Hf3Cu8 (Pnma) was studied in DFT (r2SCAN), where its ρλ product along the least favorable axis equals 31.9 ×10⁻¹⁶ Ω m².

Sc2HfZr (Pmm2) was studied in DFT (r2SCAN), where its ρλ product along the least favorable axis equals 18.6 ×10⁻¹⁶ Ω m².

Within DFT (r2SCAN), LaCuIn5 (P4/mmm) is found to have a ρλ product along the least favorable axis of 16.0 ×10⁻¹⁶ Ω m².

YCuGe (P6_3/mmc) was studied in DFT (r2SCAN), where its ρλ product along the least favorable axis equals 64.7 ×10⁻¹⁶ Ω m².

VCoNi6 (Amm2) was studied in DFT (r2SCAN), where its ρλ product along the least favorable axis equals 13.2 ×10⁻¹⁶ Ω m² and its degree of spin polarization of the current equals 11 %.

Within DFT (r2SCAN), La2Pd3ZnSb4 (P-4m2) is found to have a ρλ product along the least favorable axis of 94.2 ×10⁻¹⁶ Ω m².

Within DFT (r2SCAN), BaPt2ZnAl (I-4m2) is found to have a ρλ product along the least favorable axis of 18.4 ×10⁻¹⁶ Ω m².

Within DFT (r2SCAN), HfPtSi2 (Cmcm) is found to have a ρλ product along the least favorable axis of 49.4 ×10⁻¹⁶ Ω m².

Within DFT (r2SCAN), Ni3Al2 (P4/mmm) is found to have a ρλ product along the least favorable axis of 18.3 ×10⁻¹⁶ Ω m² and a degree of spin polarization of the current of 24 %.

La2In3SnTe6 (C2/m) was studied in r2SCAN+rVV10, where its ρλ product along the least favorable axis equals 84.6 ×10⁻¹⁶ Ω m².

Within DFT (r2SCAN), VFe6Si (P4/mmm) is found to have a ρλ product along the least favorable axis of 12.9 ×10⁻¹⁶ Ω m² and a degree of spin polarization of the current of 40 %.

Ca2Ir3Ge4 (Cmce) was studied in DFT (r2SCAN), where its ρλ product along the least favorable axis equals 31.6 ×10⁻¹⁶ Ω m².

Ba2Cu2Al3 (C2/m) was studied in DFT (r2SCAN), where its ρλ product along the least favorable axis equals 23.6 ×10⁻¹⁶ Ω m².

Within DFT (r2SCAN), CaLaAgSi3 (Fmmm) is found to have a ρλ product along the least favorable axis of 40.5 ×10⁻¹⁶ Ω m².

ZrTa4Nb (P-3m1) was studied in DFT (r2SCAN), where its ρλ product along the least favorable axis equals 6.20 ×10⁻¹⁶ Ω m².

CaPd4B (Pnma) was studied in DFT (r2SCAN), where its ρλ product along the least favorable axis equals 31.0 ×10⁻¹⁶ Ω m².